1. CoYB4 (space group I4/mmm, tetragonal): r2SCAN L* 76, CIE 1976 a* coordinate 1, colour coordinate b* 7, C* 8
2. CuPdAs (space group I4mm, tetragonal): r2SCAN L* 78, CIE 1976 a* coordinate 0.00, colour coordinate b* -1, C* 1
3. Au3Y (space group P63/mmc, hexagonal): r2SCAN L* 84, CIE 1976 a* coordinate 1, colour coordinate b* 19, C* 19
4. Ru3Mo (space group P-6m2, hexagonal): r2SCAN L* 87, CIE 1976 a* coordinate -3, colour coordinate b* -1, C* 3
5. RhPtAgIn (space group F-43m): r2SCAN L* 78, CIE 1976 a* coordinate 0.00, colour coordinate b* 1, C* 1
6. CoNi2Sn4 (space group C2/m): r2SCAN L* 76, CIE 1976 a* coordinate 2, colour coordinate b* 3, C* 4
7. Zn4PdRh3 (space group I4/mmm, tetragonal): r2SCAN L* 78, CIE 1976 a* coordinate -2, colour coordinate b* 2, C* 3
8. Pt8Mn2P (space group P4/mmm, tetragonal): r2SCAN L* 81, CIE 1976 a* coordinate 2, colour coordinate b* -2, C* 3
9. Ti5B6 (space group Cmmm, orthorhombic): r2SCAN L* 74, CIE 1976 a* coordinate 1, colour coordinate b* -1, C* 1
10. Ni13Ho4C4 (space group Cmmm, orthorhombic): r2SCAN L* 77, CIE 1976 a* coordinate 2, colour coordinate b* 3, C* 4
11. ZnPdSr (space group P63/mmc, hexagonal): r2SCAN L* 81, CIE 1976 a* coordinate -5, colour coordinate b* 5, C* 7
12. GaCu8Ge2 (space group Immm, orthorhombic): r2SCAN L* 78, CIE 1976 a* coordinate 9, colour coordinate b* 8, C* 12
13. InPd2Tm2 (space group P4/mbm, tetragonal): r2SCAN L* 76, CIE 1976 a* coordinate 2, colour coordinate b* 2, C* 3
14. SnGa3 (space group Fm-3m, cubic): r2SCAN L* 97, CIE 1976 a* coordinate 0.00, colour coordinate b* 0.00, C* 0.00
15. NiCu3Ga2 (space group C2/m): r2SCAN L* 80, CIE 1976 a* coordinate 0.00, colour coordinate b* 2, C* 2
16. Al11Y (space group I41/amd, tetragonal): r2SCAN L* 94, CIE 1976 a* coordinate 0.00, colour coordinate b* 1, C* 1